First-principles data

Within r2SCAN meta-GGA, TiBaS<sub>3</sub> [Pm-3m, no. 221] is found to have a conventional cell volume (5 atoms) of 112.0 Å³.

Within DFT (PBEsol), Ti3NbN4 [R-3m] is found to have a cell volume (hexagonal axes, 48 atoms) of 460.6 Å³.

Within r2SCAN meta-GGA, Ni<sub>2</sub>Mn<sub>3</sub> [P4/mmm, no. 123] is found to have a unit cell volume (Z = 2) of 129.3 Å³.

Within r2SCAN meta-GGA, Ag<sub>3</sub>CrTe<sub>4</sub> [P-43m, no. 215] is found to have a unit cell volume (Z = 1) of 269.3 Å³.

Within PET-OMat-S+D3(BJ) (machine-learned potential), wurtzite CdTe [P6<sub>3</sub>mc, no. 186] is found to have a unit cell volume (Z = 2) of 138.9 Å³.

InNaCs<sub>2</sub>Br<sub>6</sub> [Fm-3m, no. 225] was studied in DFT-LDA, where its conventional cell volume equals 1270 Å³ and its number of atoms in the cell equals 40.

Within SevenNet-0 (machine-learned potential), Fe2P-type Pt<sub>2</sub>Ge [P-62m, no. 189] is found to have a unit cell volume (9 atoms) of 142.9 Å³ and a volume per atom of 15.88 Å³.

Within r2SCAN meta-GGA, Zn<sub>4</sub>NaSb<sub>3</sub> [P6<sub>3</sub>/mmc, no. 194] is found to have a conventional cell volume of 396.8 Å³ and a number of formula units Z of 2.

Within r2SCAN meta-GGA, Fe<sub>2</sub>Mo [Fd-3m, no. 227] is found to have a conventional cell volume (Z = 8) of 311.8 Å³.

Within MACE-MPA-0 (machine-learned potential), AlY<sub>4</sub>N<sub>5</sub> [C2/m, no. 12] is found to have a conventional cell volume (20 atoms) of 272.7 Å³.

ZnMgO<sub>2</sub> [P3m1, no. 156] was studied in SevenNet-l3i5 (machine-learned potential), where its unit cell volume equals 49.31 Å³, its number of formula units Z equals 1 and its volume per atom equals 12.33 Å³.

CsMgBi [P4/nmm] was studied in HSEsol, where its cell volume equals 223.3 Å³ and its number of formula units Z equals 2.

Within r2SCAN meta-GGA, Pd2Ga [Pnma] is found to have a cell volume V of 175.2 Å³ and a number of atoms in the cell of 12.

Within r2SCAN+rVV10, AlB2-type ScB<sub>2</sub> [P6/mmm, no. 191] is found to have a cell volume of 30.19 Å³, a number of atoms in the cell of 3 and a volume per atom of 10.06 Å³.

Within PBE+U, FeMnGeO<sub>4</sub> [Imma, no. 74] is found to have a unit cell volume (56 atoms) of 648.5 Å³.

NiTmSi [P2<sub>1</sub>3, no. 198] was studied in DFT (PBE), where its unit-cell volume (Z = 4) equals 212.6 Å³.

NaAg2F6 [P1] was studied in r2SCAN meta-GGA, where its unit cell volume equals 138.9 Å³, its number of atoms in the cell equals 9 and its volume per atom equals 15.43 Å³.

Within r2SCAN+U+rVV10, MoPbBr<sub>6</sub> [C2/m, no. 12] is found to have a unit cell volume (Z = 2) of 529.4 Å³.

CuNi [Cmmm, no. 65] was studied in DFT (PBE), where its volume of the conventional unit cell (4 atoms) equals 45.74 Å³.

WC-type TaC [P-6m2, no. 187] was studied in PET-OMat-S (machine-learned potential), where its conventional cell volume equals 23.22 Å³ and its number of formula units Z equals 1.

K2NiF4-type VSr<sub>2</sub>O<sub>4</sub> was studied in SCAN, where its cell volume V equals 181.3 Å³ and its number of atoms in the cell equals 14.

GaInPAs [Pmm2, no. 25] was studied in vdW-DF-C09, where its cell volume V equals 98.51 Å³ and its number of formula units Z equals 1.

Within DFT (PBEsol), CuAu-ordered GaAlN<sub>2</sub> is found to have a unit-cell volume of 43.68 Å³ and a number of atoms in the cell of 4.

Ti<sub>7</sub>ThO<sub>16</sub> [P1, no. 1] was studied in r2SCANh, where its volume of the unit cell equals 276.2 Å³ and its number of formula units Z equals 1.

CoHfGe<sub>2</sub> [P4/nmm, no. 129] was studied in DFT (PBEsol), where its unit cell volume (Z = 2) equals 122.5 Å³.

Within r2SCAN meta-GGA, RhTc<sub>3</sub>Sc<sub>2</sub> [P6<sub>3</sub>/mmc, no. 194] is found to have a unit cell volume of 199.0 Å³ and a number of atoms in the cell of 12.

Within PET-OMat-S+D3(BJ) (machine-learned potential), C<sub>4</sub>O<sub>2</sub>S<sub>4</sub> [P2<sub>1</sub>/c, no. 14] is found to have a conventional cell volume of 353.2 Å³ and a number of atoms in the cell of 20.

Within r2SCAN meta-GGA, NiHfSi [F-43m, no. 216] is found to have a unit cell volume (12 atoms) of 189.3 Å³.

SnZnTaMg [P-1, no. 2] was studied in HSE06 hybrid DFT, where its cell volume (4 atoms) equals 72.49 Å³.

Within PET-OMat-S (machine-learned potential), In<sub>3</sub>AlP<sub>4</sub> [P-43m, no. 215] is found to have a volume of the conventional unit cell of 198.9 Å³ and a number of atoms in the cell of 8.

Within rVV10, Sn<sub>2</sub>NbS<sub>6</sub> [R-3, no. 148] is found to have a cell volume (hexagonal axes) of 624.7 Å³ and a number of atoms in the cell of 27.

Within r2SCAN meta-GGA, Rb6B16N16Te3 [P312] is found to have a unit cell volume of 815.1 Å³, a number of atoms in the cell of 41 and a volume per atom of 19.88 Å³.